Calculated properties

| formula | space group | theory | result |
|---|---|---|---|
| C₉H₈MnO₈ | P1̄ | r2SCAN+rVV10 | principal EFG component Vzz at the Mn site -2.17 ×10²¹ V/m²; ηQ(Mn) 0.56; abs(CQ) for Mn 17.3 MHz; frequency of the uppermost Mn NQR line 4.93 MHz |
| Mg6MnFeO8 | P4/mmm | r2SCAN+U | principal EFG component Vzz at the Mn site 1.22 ×10²¹ V/m²; ηQ(Mn) 0.00; abs(CQ) for Mn 9.75 MHz; frequency of the uppermost Mn NQR line 2.92 MHz; principal EFG component Vzz at the Fe site 17.9 ×10²¹ V/m²; ηQ(Fe) 0.00 |
| Ca2Ir2Zn3Sn | Cm | r2SCAN | principal EFG component Vzz at the Sn site 7.01 ×10²¹ V/m²; ηQ(Sn) 0.76 |
| Au₁₂In₃Sn | Pmm2 | r2SCAN | principal EFG component Vzz at the Sn site -5.22 ×10²¹ V/m²; ηQ(Sn) 0.12 |